When MgAg4Zn8 [#25] is calculated with r²SCAN, the nearest neighbours (Zn–Zn) is 2.63 Å, the nearest neighbours (Ag–Zn) is 2.71 Å and the nearest neighbours (Mg–Zn) is 2.71 Å.
When SrSnIrO6 [#163] is calculated with r²SCAN, the vibrational free energy (50 K) is 66 meV/atom, the vibrational free energy (100 K) is 63 meV/atom, the vibrational free energy (200 K) is 53 meV/atom, the vibrational free energy (298 K) is 35 meV/atom, the vibrational free energy (600 K) is -56 meV/atom and the vibrational free energy (1000 K) is -231 meV/atom.